DFT results

Calculations on C2 Ge3 Ta2 Zr3 (Fmmm) with DFT-PBEsol yield a cell volume V (40 atoms) of 650.0 Å³.
Calculations on Sc5GaN6 (C2/m) with PET-MAD-S 1.6 (machine-learned potential) yield a cell volume V of 264.0 Å³ and a number of atoms in the cell of 24.
Calculations on Cl6 Li1 Rb1 Sn1 (P312) with DFT-PBEsol yield a cell volume V of 265.2 Å³, a number of atoms in the cell of 9 and a volume per atom of 29.47 Å³.
With r²SCAN+rVV10, we obtain for Ir1 Ru1 Se6 Ta1 (P1) a cell volume V (Z = 1) of 194.8 Å³.